the Co-Zn-Al compound Co₅ZnAl₄ (space group P4/mmm, tetragonal) was studied in r2SCAN meta-GGA, where its E above hull equals 32 meV atom⁻¹, its E_coh equals 4.36 eV atom⁻¹, its Fermi-level density of states equals 0.26 per eV per atom, its bare Sommerfeld coefficient equals 6.2 mJ/(mol K²) and its ρ equals 6.80 g/cm³. Within r2SCAN meta-GGA, the Li-Mg-Cd compound LiMgCd₆ (space group P6̄m2, hexagonal) is found to have an E above hull of 0.0 meV atom⁻¹, an E_coh of 1.35 eV atom⁻¹, a Fermi-level density of states of 0.26 per eV per atom, a bare Sommerfeld coefficient of 4.88 mJ/(mol K²) and a ρ of 7.21 g/cm³. Within r2SCAN meta-GGA, the Ba-Rh-Zn-In compound BaRhZn₂In (space group P4/mmm, tetragonal) is found to have an E above hull of 73 meV atom⁻¹, an E_coh of 2.98 eV atom⁻¹, a Fermi-level density of states of 0.48 per eV per atom, a bare Sommerfeld coefficient of 5.65 mJ/(mol K²) and a ρ of 6.54 g/cm³. Sr3CaPd (space group C2/m) was studied in r2SCAN meta-GGA, where its E above hull equals 29 meV atom⁻¹, its E_coh equals 2.60 eV atom⁻¹, its Fermi-level density of states equals 0.62 per eV per atom, its bare Sommerfeld coefficient equals 7.35 mJ/(mol K²) and its ρ equals 3.14 g/cm³. the gallium aluminum carbide GaAl₂C (space group R3̄m, rhombohedral) was studied in r2SCAN meta-GGA, where its E above hull equals 106 meV atom⁻¹, its E_coh equals 4.43 eV atom⁻¹, its Fermi-level density of states equals 0.10 per eV per atom, its bare Sommerfeld coefficient equals 0.96 mJ/(mol K²) and its ρ equals 3.85 g/cm³. the lithium calcium tantalum oxide Li₂Ca₂Ta₃O₁₀ (space group I4/mmm, tetragonal) was studied in r2SCAN meta-GGA, where its E above hull equals 58 meV atom⁻¹, its E_coh equals 6.54 eV atom⁻¹, its Fermi-level density of states equals 0.15 per eV per atom, its bare Sommerfeld coefficient equals 6.1 mJ/(mol K²), its ρ equals 6.48 g/cm³ and its heat of formation with spin-orbit effects included equals -3.036 eV atom⁻¹. the Sc-Pt-Ga compound ScPt₂Ga₂ (space group P2₁/m, monoclinic) was studied in r2SCAN meta-GGA, where its E above hull equals 80 meV atom⁻¹, its E_coh equals 5.16 eV atom⁻¹, its Fermi-level density of states equals 0.32 per eV per atom, its bare Sommerfeld coefficient equals 3.75 mJ/(mol K²), its ρ equals 10.97 g/cm³ and its heat of formation with spin-orbit effects included equals -0.925 eV atom⁻¹. Within r2SCAN+rVV10, the lanthanum yttrium scandium oxide La₂YScO (space group P4/mmm, tetragonal) is found to have an E above hull of 36 meV atom⁻¹, an E_coh of 5.25 eV atom⁻¹, a Fermi-level density of states of 0.70 per eV per atom, a bare Sommerfeld coefficient of 8.30 mJ/(mol K²) and a ρ of 5.70 g/cm³. Within r2SCAN meta-GGA, LaWON₂ (space group P2₁/c, monoclinic) is found to have an E above hull of 0.0 meV atom⁻¹, an E_coh of 6.71 eV atom⁻¹, a Fermi-level density of states of 0.13 per eV per atom, a bare Sommerfeld coefficient of 1.55 mJ/(mol K²), a ρ of 9.57 g/cm³ and a heat of formation with spin-orbit effects included of -1.832 eV atom⁻¹. the Pt-In compound PtIn₄ (space group P4/mmm, tetragonal) was studied in r2SCAN meta-GGA, where its E above hull equals 44 meV atom⁻¹, its E_coh equals 3.38 eV atom⁻¹, its Fermi-level density of states equals 0.43 per eV per atom, its bare Sommerfeld coefficient equals 5.00 mJ/(mol K²), its ρ equals 8.76 g/cm³ and its heat of formation with spin-orbit effects included equals -0.321 eV atom⁻¹. Within r2SCAN+rVV10, the Ca-La-Bi compound CaLa₃Bi₂ (space group P4̄m2, tetragonal) is found to have an E above hull of 83 meV atom⁻¹, an E_coh of 4.18 eV atom⁻¹, a Fermi-level density of states of 0.52 per eV per atom, a bare Sommerfeld coefficient of 7.38 mJ/(mol K²), a ρ of 7.10 g/cm³ and a heat of formation with spin-orbit effects included of -0.831 eV atom⁻¹. the Hf-Ni-Cu-Ga compound Hf₂NiCu₃Ga₂ (space group P3m1, trigonal) was studied in r2SCAN meta-GGA, where its E above hull equals 29 meV atom⁻¹, its E_coh equals 4.74 eV atom⁻¹, its Fermi-level density of states equals 0.40 per eV per atom, its bare Sommerfeld coefficient equals 7.44 mJ/(mol K²), its ρ equals 10.56 g/cm³ and its heat of formation with spin-orbit effects included equals -0.397 eV atom⁻¹. Within r2SCAN meta-GGA, the niobium tungsten antimonide Nb₁₄WSb (space group Cmmm, orthorhombic) is found to have an E above hull of 46 meV atom⁻¹, an E_coh of 6.34 eV atom⁻¹, a Fermi-level density of states of 1.00 per eV per atom, a bare Sommerfeld coefficient of 37.6 mJ/(mol K²), a ρ of 9.25 g/cm³ and a heat of formation with spin-orbit effects included of -0.050 eV atom⁻¹. Within r2SCAN meta-GGA, Cu2NiBS4 (space group I-4) is found to have an E above hull of 5 meV atom⁻¹, an E_coh of 4.23 eV atom⁻¹, a Fermi-level density of states of 0.20 per eV per atom, a bare Sommerfeld coefficient of 3.84 mJ/(mol K²) and a ρ of 4.34 g/cm³. the Ca-Pd-Zn compound Ca₃Pd₂Zn₇ (space group R3̄m, rhombohedral) was studied in r2SCAN meta-GGA, where its E above hull equals 39 meV atom⁻¹, its E_coh equals 2.48 eV atom⁻¹, its Fermi-level density of states equals 0.48 per eV per atom, its bare Sommerfeld coefficient equals 13.7 mJ/(mol K²) and its ρ equals 5.96 g/cm³. the lanthanum osmium boride LaOs₄B₄ (space group P4₂/n, tetragonal) was studied in r2SCAN meta-GGA, where its E above hull equals 0.0 meV atom⁻¹, its E_coh equals 7.23 eV atom⁻¹, its Fermi-level density of states equals 0.68 per eV per atom, its bare Sommerfeld coefficient equals 14.40 mJ/(mol K²), its ρ equals 13.47 g/cm³ and its heat of formation with spin-orbit effects included equals -0.425 eV atom⁻¹. the Ni-Ga-Sn compound Ni₅Ga₃Sn₂ (space group Cmcm, orthorhombic) was studied in r2SCAN meta-GGA, where its E above hull equals 25 meV atom⁻¹, its E_coh equals 4.13 eV atom⁻¹, its Fermi-level density of states equals 0.39 per eV per atom, its bare Sommerfeld coefficient equals 9.1 mJ/(mol K²), its ρ equals 8.72 g/cm³ and its heat of formation with spin-orbit effects included equals -0.303 eV atom⁻¹. Within r2SCAN meta-GGA, the Ca-Pd-Cu compound Ca₃PdCu₈ (space group R3m, rhombohedral) is found to have an E above hull of 89 meV atom⁻¹, an E_coh of 3.59 eV atom⁻¹, a Fermi-level density of states of 0.40 per eV per atom, a bare Sommerfeld coefficient of 11.3 mJ/(mol K²) and a ρ of 6.48 g/cm³. the Sr-In-Al compound Sr₈InAl₂ (space group Immm, orthorhombic) was studied in r2SCAN meta-GGA, where its E above hull equals 88 meV atom⁻¹, its E_coh equals 2.31 eV atom⁻¹, its Fermi-level density of states equals 0.39 per eV per atom, its bare Sommerfeld coefficient equals 10.1 mJ/(mol K²) and its ρ equals 3.36 g/cm³. Mo3Fe8Ir (space group P3m1) was studied in r2SCAN meta-GGA, where its E above hull equals 164 meV atom⁻¹, its E_coh equals 5.01 eV atom⁻¹, its Fermi-level density of states equals 0.92 per eV per atom, its bare Sommerfeld coefficient equals 25.9 mJ/(mol K²), its ρ equals 10.01 g/cm³ and its heat of formation with spin-orbit effects included equals 0.098 eV atom⁻¹. the Sr-Au-Zn compound Sr₄Au₅Zn₂ (space group P2/m, monoclinic) was studied in r2SCAN meta-GGA, where its E above hull equals 58 meV atom⁻¹, its E_coh equals 3.13 eV atom⁻¹, its Fermi-level density of states equals 0.43 per eV per atom, its bare Sommerfeld coefficient equals 11.1 mJ/(mol K²), its ρ equals 8.46 g/cm³ and its heat of formation with spin-orbit effects included equals -0.650 eV atom⁻¹. the Nb-Mo compound Nb₆Mo (space group C2/m, monoclinic) was studied in r2SCAN meta-GGA, where its E above hull equals 5 meV atom⁻¹, its E_coh equals 6.36 eV atom⁻¹, its Fermi-level density of states equals 1.18 per eV per atom, its bare Sommerfeld coefficient equals 19.53 mJ/(mol K²) and its ρ equals 8.79 g/cm³. Within r2SCAN+rVV10, the thallium copper gold chloride Tl₃CuAu₂Cl₉ (space group P3̄m1, trigonal) is found to have an E above hull of 31 meV atom⁻¹, an E_coh of 2.87 eV atom⁻¹, a Fermi-level density of states of 0.17 per eV per atom, a bare Sommerfeld coefficient of 6.0 mJ/(mol K²), a ρ of 6.38 g/cm³ and a heat of formation with spin-orbit effects included of -0.793 eV atom⁻¹. Within r2SCAN meta-GGA, the Mn-Rh-Ir compound Mn₂RhIr₆ (space group C2/m, monoclinic) is found to have an E above hull of 27 meV atom⁻¹, an E_coh of 6.27 eV atom⁻¹, a Fermi-level density of states of 0.88 per eV per atom, a bare Sommerfeld coefficient of 18.72 mJ/(mol K²), a ρ of 18.03 g/cm³ and a heat of formation with spin-orbit effects included of -0.207 eV atom⁻¹. the lanthanum iridium aluminum silicide La₃IrAl₃Si₂ (space group P6̄2m, hexagonal) was studied in r2SCAN meta-GGA, where its E above hull equals 46 meV atom⁻¹, its E_coh equals 5.13 eV atom⁻¹, its Fermi-level density of states equals 0.30 per eV per atom, its bare Sommerfeld coefficient equals 6.30 mJ/(mol K²), its ρ equals 6.21 g/cm³ and its heat of formation with spin-orbit effects included equals -0.791 eV atom⁻¹. the Sr-Mg-Ga compound Sr₂MgGa₇ (space group P4̄m2, tetragonal) was studied in r2SCAN meta-GGA, where its E above hull equals 0.0 meV atom⁻¹, its E_coh equals 2.99 eV atom⁻¹, its Fermi-level density of states equals 0.22 per eV per atom, its bare Sommerfeld coefficient equals 5.2 mJ/(mol K²) and its ρ equals 5.33 g/cm³. Within r2SCAN meta-GGA, the Ag-Ga compound Ag₆Ga₅ (space group C2/m, monoclinic) is found to have an E above hull of 96 meV atom⁻¹, an E_coh of 2.77 eV atom⁻¹, a Fermi-level density of states of 0.29 per eV per atom, a bare Sommerfeld coefficient of 7.6 mJ/(mol K²) and a ρ of 8.55 g/cm³. ZrCuSi2 (space group P4/nmm) was studied in r2SCAN meta-GGA, where its E above hull equals 23 meV atom⁻¹, its E_coh equals 5.27 eV atom⁻¹, its Fermi-level density of states equals 0.36 per eV per atom, its bare Sommerfeld coefficient equals 3.40 mJ/(mol K²) and its ρ equals 5.66 g/cm³. Within r2SCAN meta-GGA, the Sr-Ag-Al compound SrAgAl₂ (space group R3m, rhombohedral) is found to have an E above hull of 61 meV atom⁻¹, an E_coh of 3.20 eV atom⁻¹, a Fermi-level density of states of 0.38 per eV per atom, a bare Sommerfeld coefficient of 3.64 mJ/(mol K²) and a ρ of 4.15 g/cm³. the lanthanum cobalt ruthenium germanide LaCoRuGe₂ (space group I4̄m2, tetragonal) was studied in r2SCAN meta-GGA, where its E above hull equals 27 meV atom⁻¹, its E_coh equals 5.15 eV atom⁻¹, its Fermi-level density of states equals 0.57 per eV per atom, its bare Sommerfeld coefficient equals 6.70 mJ/(mol K²) and its ρ equals 8.21 g/cm³. Within r2SCAN+rVV10, the indium rhodium telluride InRh₄Te₈ (space group F4̄3m, cubic) is found to have an E above hull of 75 meV atom⁻¹, an E_coh of 3.94 eV atom⁻¹, a Fermi-level density of states of 0.50 per eV per atom, a bare Sommerfeld coefficient of 15.5 mJ/(mol K²), a ρ of 7.12 g/cm³ and a heat of formation with spin-orbit effects included of -0.405 eV atom⁻¹. the Sr-Zn-In compound Sr₂ZnIn₇ (space group P4̄m2, tetragonal) was studied in r2SCAN meta-GGA, where its E above hull equals 26 meV atom⁻¹, its E_coh equals 2.57 eV atom⁻¹, its Fermi-level density of states equals 0.26 per eV per atom, its bare Sommerfeld coefficient equals 6.1 mJ/(mol K²) and its ρ equals 6.25 g/cm³.